Simulation summary

Q: What does r²SCAN+SOC give for MoGeC₂ (P3m1, no. 156)?
A: The conventional cell volume (Z = 2) is 98.80 Å³.